Task: estimate the DFT code (r2SCAN) result for GaAs with Zn impurities at 10^18 cm⁻³, grown at 800 °C under conditions corresponding to 0.15 on a scale from anion-poor (0) to anion-rich (1) (remark: an upper limit).
Answer: log₁₀ of the charge carried by compensating defects in e per cm³ 12

Q: What does our DFT code (r2SCAN) give for ZnTe with P impurities at 10^17.9 cm⁻³, grown at 750 °C under conditions corresponding to 0.45 on a scale from anion-poor (0) to anion-rich (1) (remark: an upper limit)?
A: The log₁₀ of the charge carried by compensating defects in e per cm³ is 12.

Q: What does VASP (PBEsol with hybrid band edges) give for GaSb–AlSb alloy (40% AlSb) doped with Be to 10^17.3 cm⁻³, grown at 400 °C, anion share 0.65 and a hydrogen partial pressure of 10^−3 bar, with a post-growth anneal at 350 °C (remark: an upper limit)?
A: The log₁₀ of the charge carried by compensating defects in e per cm³ is 12.

Task: estimate the HSE (25% exact exchange in Si, 33% in Ge) defect energies with mass action result for Ge:Ga (N_Ga = 10^20.29 cm⁻³, T_growth = 550 °C) (remark: an upper limit).
Answer: log₁₀ of the charge carried by compensating defects in e per cm³ 12

Task: estimate the HSE (33% exact exchange) defect energies in mass action result for GaAs, doped with 10^17.3 cm⁻³ Mg, grown at 770 °C with anion share 0.37 and 10^−4 bar of hydrogen, annealed at 600 °C (remark: an upper limit).
Answer: log₁₀ of the charge carried by compensating defects in e per cm³ 12

Task: estimate the DFT code (r2SCAN) result for BAs, doped with 10^19.43 cm⁻³ Be, grown at 900 °C with anion share 0.25 (remark: an upper limit).
Answer: log₁₀ of the charge carried by compensating defects in e per cm³ 12

Task: estimate the DFT code (r2SCAN) result for SnO, doped with 10^17 cm⁻³ K, grown at 400 °C with anion share 1 (remark: an upper limit).
Answer: log₁₀ of the charge carried by compensating defects in e per cm³ 12

Task: estimate the VASP (PBEsol) result for GaSb doped to 10^18.83 cm⁻³ with zinc, grown at 400 °C in 10^−1 bar of hydrogen with the anion chemical potential a fraction 0.6 of the way from the anion-poor to the anion-rich limit, and subsequently annealed at 400 °C (remark: an upper limit).
Answer: log₁₀ of the charge carried by compensating defects in e per cm³ 12

Q: What does VASP (PBEsol) give for Zn-doped (10^17.5 cm⁻³) GaAs alloyed with 32% AlAs and grown at 425 °C with an anion share of 0 (remark: an upper limit)?
A: The log₁₀ of the charge carried by compensating defects in e per cm³ is 12.

Task: estimate the VASP (PBEsol) result for WS2, doped with 10^18 cm⁻³ As, grown at 600 °C with anion share 0.1 (remark: an upper limit).
Answer: log₁₀ of the charge carried by compensating defects in e per cm³ 12

Q: What does our DFT code (r2SCAN) give for SnSe with Na impurities at 10^19 cm⁻³, grown at 200 °C under conditions corresponding to 1 on a scale from anion-poor (0) to anion-rich (1) (remark: an upper limit)?
A: The log₁₀ of the charge carried by compensating defects in e per cm³ is 12.

Task: estimate the VASP (PBEsol) result for Cu2O, doped with 10^19 cm⁻³ K, grown at 450 °C with anion share 0.5 (remark: an upper limit).
Answer: log₁₀ of the charge carried by compensating defects in e per cm³ 12

Task: estimate the VASP (PBEsol with hybrid band edges) result for MoTe2 with As impurities at 10^15.8 cm⁻³, grown at 800 °C under conditions corresponding to 0.4 on a scale from anion-poor (0) to anion-rich (1) (remark: an upper limit).
Answer: log₁₀ of the charge carried by compensating defects in e per cm³ 12

Q: What does VASP (PBEsol) give for GeSi:Ga (10% Si, N_Ga = 10^20.15 cm⁻³, T_growth = 600 °C) (remark: an upper limit)?
A: The log₁₀ of the charge carried by compensating defects in e per cm³ is 12.